First-principles data

Task: estimate the r²SCAN+rVV10 result for Hg$_2$CdSeS$_2$ (space group No. 36).
Answer: ratio of bulk modulus to shear modulus 4.32, longitudinal wave velocity 3.35 km/s, sound velocity v$_T$ (shear mode) 1.41 km/s, mean sound velocity v$_m$ 1.59 km/s, θ$_{Debye}$ 159 K and lower limit of lattice thermal conductivity 0.39 W/m·K